a learned potential, quasi-harmonic to first order, at constant pressure, on a structure that the potential relaxed and DFT didn't predicts that hexagonal Zr$_{3}$RhTe$_{3}$ in P6$_{3}$/m has a C$_{p}$ at 300 K (MLIP) of 169.4 J/(mol K).

PET-OMAD-S (machine-learned potential) gives orthorhombic MoW$_{2}$Ta in Pmmm a lowest Γ-point phonon frequency excluding acoustic modes (imaginary reported as negative) of 139.2 1/cm, an orientation-averaged linear thermal expansion coefficient α$_{L}$(300 K) of 5.178 ppm/°C, an overall Grueneisen parameter (T = 300 K) of 1.641, an isobaric heat capacity at 300 K of 95.24 J/(mol K) and a S_298.15 of 130.96 J/(mol K).

PET-OMAD-S (machine-learned potential) gives rock-salt CaO in Fm-3m (at 8 GPa) an orientation-averaged linear thermal expansion coefficient α$_{L}$(300 K) of 8.152 ppm/°C, an overall Grueneisen parameter (T = 300 K) of 1.317, an isobaric heat capacity at 300 K of 41.56 J/(mol K) and a S_298.15 of 37.54 J/(mol K). Measurements on CaO (Fm-3m) at ambient pressure find a Grüneisen parameter of 1.35 (300 K). Measurements on CaO (cubic, Fm-3m) at ambient pressure find a standard entropy of 9.5 cal/(mol K). Measurements on CaO (lime, Fm-3m) at ambient pressure find a heat capacity of 42.8 J/(mol K) (298 K). Measurements on CaO (rock salt, Fm-3m) at ambient pressure find a linear thermal expansion coefficient of 13.8 10⁻⁶/K.

PBEsol, harmonic gives tetragonal OsTh$_{2}$N$_{4}$ in I4/mmm an ω$_{upper}$/ω$_{lower}$ for the first phonon band gap (PBEsol, 1 if none) of 1, a harmonic ZPVE at the GGA-PBEsol level of 61.1 meV/atom, a S$_{vib}$ (298 K, PBEsol) of 159.6 J/(mol K) and a vibrational heat capacity at 298 K from PBEsol harmonic phonon calculations of 137.2 J/(mol K).